Computed values

| compound | space group | method | remark | result |
|---|---|---|---|---|
| Fe3Cu3Sb2As | P-6 | PBEsol | not the ground state | unit-cell volume 138.7 Å³; number of atoms in the cell 9 |
| NiIn2 | Fm-3m | r²SCAN | - | unit cell volume 234.2 Å³; number of atoms in the cell 12 |
| MgV2O6 (magnesium metavanadate) | #12 | PBE | - | cell volume (Z = 2) 247.6 Å³ |
| KCoSe2 | #166 | PBEsol | - | conventional cell volume (hexagonal axes, 12 atoms) 246.3 Å³; volume per atom 20.53 Å³ |
| Cu2FeAlO4 | #13 | r²SCAN+U | - | cell volume (Z = 2) 171.0 Å³ |
| Ba2CdAs2 | Ibam | r²SCAN | - | unit-cell volume 657.8 Å³; number of atoms in the cell 20; volume per atom 32.89 Å³ |
| LiPt2S3 | #166 | PET-OMAD-S (machine-learned potential) | - | unit cell volume (hexagonal axes, Z = 6) 662.8 Å³ |
| Cd8SSe4Te3 | P3m1 | PET-OMAD-S (machine-learned potential) | - | volume of the conventional unit cell 478.4 Å³; number of formula units Z 1; volume per atom 29.90 Å³ |